Computed values

BiBaAs (P2₁/m); r2SCAN+rVV10; real dielectric function ε_1(633 nm): -5.3; ε″(633 nm): 7.0
Bi₉YBa₁₀O₃₀ (P1̄); DFT-r2SCAN; m_h* at 14° from [011]: 0.62 m_e; hole effective mass at 12° from the normal to the bc plane: 0.65 m_e; m_h* at 9° from [011̄]: 2.5 m_e